DFT results

compound	symmetry	method	result
KAgMo3O10	Pnma	r²SCAN+U, with faces that a learned potential relaxed and DFT didn't	formation energy of a 5 nm particle, from slabs that a learned potential relaxed and DFT didn't -1.765 eV per atom
HfZr2Zn	P4/mmm	DFT-r2SCAN	plasma frequency 4.21 eV; rms Fermi velocity 3.70 ×10⁵ m/s; resistivity times mean free path 11.1 ×10⁻¹⁶ Ω m²; lowest plasma frequency 3.19 eV; highest plasma frequency 4.64 eV; resistivity times mean free path along best axis 9.23 ×10⁻¹⁶ Ω m²